Simulation summary

Formula & Space group & Functional & Result \\
\hline
YAl2Hf3C5N & P1, No. 1 & DFT-r2SCAN & unit cell volume 153.8 Å³; number of formula units Z 1 \\
NaV2O4 & C2/c, No. 15 & r2SCAN+U & unit cell volume 332.6 Å³; number of formula units Z 4 \\
TaRhNiCu & I-4m2, No. 119 & DFT-PBEsol & unit cell volume (8 atoms) 104.8 Å³ \\
TaNb3C2Se4 & Cm, No. 8 & HSE06+D3(BJ) & unit cell volume 323.4 Å³; number of formula units Z 2 \\
Ca2Au3Ga & R-3m & r2SCAN+rVV10 & unit cell volume (hexagonal axes, 18 atoms) 365.7 Å³ \\
Pb3GeSn2 & P3m1, No. 156 & SCAN & unit cell volume (Z = 1) 215.0 Å³ \\
ZrSn2S6 & R-3, No. 148 & r2SCAN+D3(BJ) & unit cell volume (hexagonal axes) 627.5 Å³; number of atoms in the cell 27 \\
Sc3BPb & Pm-3m & DFT-PBE & unit cell volume (5 atoms) 103.1 Å³; volume per atom 20.63 Å³ \\
half-Heusler lithium zinc nitride & - & r2SCAN+rVV10 & unit cell volume (12 atoms) 114.1 Å³; volume per atom 9.510 Å³ \\
ZrNiSi & P4/nmm & DFT-r2SCAN & unit cell volume 90.52 Å³; number of atoms in the cell 6; volume per atom 15.09 Å³ \\
Ge3As4 & Fd-3m, No. 227 & LAK & unit cell volume 1310 Å³; number of atoms in the cell 56 \\
AuXeF7 & P1, No. 1 & r2SCAN+D4 & unit cell volume 152.7 Å³; number of formula units Z 1 \\